DFT results

Ba1 Cl5 F1 Si1 [I4mm] | r²SCAN (remark: doubtful: two programs disagree under PBEsol) | nearest-neighbor distance averaged over F atoms 1.678 Å